[PBEsol] HfCdN2 in P3m1: electron effective mass = 0.21 m0
[r2SCAN] AlLiCl4 in P2_1/c: electron effective mass = 0.51 m0
[r2SCAN+rVV10] InK3As2 in Ibam: electron effective mass = 0.17 m0
[HSE12+SOC] Zn5S2Se2Te in R3m: electron effective mass = 0.17 m0
[HLE16] SnCdK2I6 in R3: electron effective mass = 0.41 m0
[r2SCAN+rVV10] K2RbCsOI2 in I4mm: electron effective mass = 0.37 m0
[r2SCAN] hardystonite (ZnCa2Si2O7): electron effective mass = 0.49 m0
[r2SCAN+U] ZrCoF6 in R-3m: electron effective mass = 11.00 m0
[HSE06] ZnLi2GeS4 in Pmn2_1: electron effective mass = 0.31 m0
[r2SCAN+U] Na2CaMnAl2P2O10H2F4 in P-1: electron effective mass = 0.51 m0
[r2SCAN] AlAuO2 in R-3m: electron effective mass = 0.59 m0
[r2SCAN] RuAsSe in P2_1: electron effective mass = 1.10 m0
[WC] Mg3BeSe2Te2 in Pmm2: electron effective mass = 0.20 m0
[r2SCAN] LiNbO3-type TaLiO3: electron effective mass = 1.40 m0
[r2SCAN+U] SrMgMnP2O8 in P-1: electron effective mass = 0.50 m0
[MS1] Cd3ZnTe3S in Cm: electron effective mass = 0.09 m0